Simulation summary

At the r²SCAN+SOC level, In3AlAsSb3 in #156 (at the lattice parameters of Ga3AlAsSb3) shows a density of electronic states g(E) within roughly 0.2 eV on either side of the Fermi level of 0.012 states/eV per atom. According to DFT-PBEsol, InAl3AsSb3 in #160 (remark: without LO-TO splitting) has an ω_max(Γ) of 329 cm⁻¹. According to DFT (r2SCAN), potassium metagermanate in #36 has a mean atomic volume of 18.1 Å^3/atom. According to hybrid DFT (HSE06), Mg3Zn3S4Se2 in #156 (uniaxial strain ε = -1% along [1-100]) has a unit-cell edge length a of 3.959 angstrom, a lattice parameter c of 19.58 angstrom, a density of 3.445 g cm⁻³, a mean distance to the closest neighbouring atom of 2.402 angstrom, a min. S–1NN distance of 2.345 angstrom and a maximum first-shell S–neighbour separation r_max of 2.457 angstrom. According to r²SCAN+D4, 1T-zirconium ditelluride in #164 has a compression modulus of 24 GPa. At the DFT (r2SCAN) level, the zirconium titanium germanide ZrTiGe in #139 shows a mean atomic volume of 18.3 Å^3/atom. At the DFT (r2SCAN) level, SrCaCuO2Cl2 in I4mm shows a magnetization M of 0.00 Bohr magnetons per atom. According to MACE-MPA-0 (machine-learned potential), Ag2In in Cmcm has a formation energy from the elements of -0.05 eV atom⁻¹. At the B1WC level, NaLi2AsBr6 in #148 shows a mean atomic volume of 26.8 Å^3/atom. According to r²SCAN with HSE06 band edges, Nb on Si's site in Zn2Si2AsP3 in C2 has a zero-phonon transition energy for electron capture by the q = +1 defect of 1.21 eV, a reorganisation energy λ for electron capture by a centre of charge +1 of 0.08 eV, an emission peak energy for radiative electron capture in charge state +1 of 1.13 eV and a luminescence band width at 300 K for capture of an electron by the defect with charge +1 of 0.16 eV. According to BEEF-vdW, intermetallic TiPtNiMg in #216 has a mean atomic volume of 15.0 Å^3/atom. According to DFT (r2SCAN), the barium yttrium iridium oxide Ba3YIrO6 in #167 has a calculated minimum direct band gap of 2.42 eV and a calculated band gap with SOC of 2.19 eV.